Calculated properties

- Ba4Zr3O10 (I4/mmm), Ba-site K, site 4e at 0 0 0.3: r2SCAN with HSE06 band edges no-phonon line energy for electron trapping by the defect in charge state 0 3.97 eV, Franck–Condon relaxation energy on electron trapping by the 0 charge state 1.14 eV, mean energy of the phonons coupled to electron capture by a center of charge 0 47 meV, HR factor S, lower limit (e⁻ capture, charge state 0) 24.2, classical energy barrier to non-radiative electron capture by the defect in charge state 0 1.74 eV, peak photon energy emitted if electron capture by the 0 charge state is radiative 2.82 eV
- BaO2 (Pa-3): HSE06+BSE E_b (lowest direct exciton) 2.119 eV, E_X (lowest bright state) 2.328 eV
- C7H5AgN2 (P21/c): r2SCAN+rVV10 average Bader volume of Ag 25.1 Å³, average Bader volume of C 9.5 Å³, average Bader volume of N 13.1 Å³, average Bader volume of H 6.1 Å³
- MgWO4(010) on top of BeF2(10-10): r2SCAN+rVV10 minimum interfacial distance 1.65 Å, interface dipole barrier -2.69 eV
- Ti8Au2C3N3 (P-3m1): r2SCAN occupation n_2p per N atom 4.2, centre of gravity of the occupied N 2p states with respect to the Fermi energy -5.43 eV
- HgGaSbTe (R3m): r2SCAN+rVV10 rigidity modulus 22 GPa, Young's modulus E 58 GPa
- Fm-3m TiN(100) on P-3m1 SrMg2As2(10-11): r2SCAN+rVV10 (remark: this method failed a lab check: work of separation) work of separation W_sep 0.686 J m⁻²
- Ba5In2P6 (Pbam): r2SCAN+rVV10 convex hull distance ΔE_hull 17 meV per atom, cohesive energy 3.99 eV per atom, density 4.71 g/cm³
- Ba3RhSn3 (C2/m): r2SCAN Fermi-level DOS projected onto Ba 5d orbitals (per eV per Ba atom) 0.33, Fermi-level DOS projected onto Rh 4d orbitals (per eV per Rh atom) 0.56, Fermi-level DOS projected onto Sn 5s orbitals (per eV per Sn atom) 0.020, Fermi-level DOS projected onto Sn 5p orbitals (per eV per Sn atom) 0.38
- ordered Sr0.5Ca2.5Mg2 (P4/mmm), Ca-site Hf (site 2 of 3), 1 in 20: HSE06 mean density of states in a window of roughly ±0.4 eV centred on E_F 0.758 states/eV per atom
- Au2HfAl (Fm-3m): vdW-DF-cx enthalpy of formation -0.5 eV per atom
- Nb2Se3(10-1) on top of rhombohedral Al2O3(01-12): r2SCAN+rVV10 (remark: this method failed a lab check: work of separation) work of separation W_sep 0.462 J m⁻²